Computed values

tetragonal Ca4SiP4 (P4_2/nmc, #137) (absolute temperature 300 K) was studied in r2SCAN meta-GGA, where its frequency below which phonons contribute 50% of κL equals 62 cm^-1 and its frequency below which phonons contribute 90% of κL equals 157 cm^-1.